DFT results

- tetragonal CaZnNiF6 (P42nm): r²SCAN+U G 32.2 GPa, Young's modulus 87.2 GPa, Poisson ratio 0.35, mass per unit volume 4.04 g/cm^3, bulk modulus (K) 99.1 GPa, universal anisotropy factor AU 2.6
- tetragonal Pd6SbTe2 (I4mm), +1% biaxial strain parallel to (001): hybrid DFT (HSE06) density of electronic states g(E) within roughly 0.2 eV on either side of the Fermi level 0.333 states/eV per atom, elastic strain energy 1.104 meV per atom, average of the two in-plane principal stresses (tension taken as positive) 0.852 GPa
- monoclinic CoAl4B2O10 (P21/c): hybrid DFT (HSE06) largest absolute integrated magnetization in any Co atomic sphere 2.58 μB
- TaSi2 on CdS(10-10): DFT (r2SCAN) interfacial energy σ 1.67 J/m2
- orthorhombic SmRhGe (Pnma): DFT (r2SCAN) C_abs/V of a small sphere in water (400–700 nm) 15 μm²/μm³, C_abs/V of a small sphere in water (700–1350 nm) 6.6 μm²/μm³
- TiMo3 (Fm-3m): DFT (r2SCAN) atomic volume 15.6 Å³/atom
- monoclinic Ba2WO3F4 (Cc), calculated at 300 K: DFT (r2SCAN) lattice thermal conductivity (κl) along [100] 1.3 W/m·K, κph ∥ b 1.0 W/m·K, κph ∥ c 1.9 W/m·K
- cubic Li4ScF7 (F-43m): DFT (r2SCAN) mass per unit volume 2.31 g/cm^3, E_hull (compound itself excluded from the hull) 21 meV per atom, cohesive energy 4.89 eV atom⁻¹
- ZnNiO(AsO4) (Pnma): r²SCAN+U E above hull 77 meV per atom, mass per unit volume 4.94 g/cm^3
- antifluorite dirhodium phosphide (100)/B27-TiB(001) stack: r²SCAN+rVV10 work of interfacial separation 5.33 J/m2, shortest interatomic distance across the interface 2.13 angstrom, contact potential difference Φ(Rh2P) − Φ(TiB) 1.07 eV
- HfZr2Ni2Pd2P4 (Pm): DFT (r2SCAN) N(EF) including spin-orbit coupling 0.18 per eV per atom
- monoclinic CaGa2O4 (P2/m): hybrid DFT (HSE06) computed minimum direct energy gap 5.26 eV, computed band gap including spin-orbit coupling 4.93 eV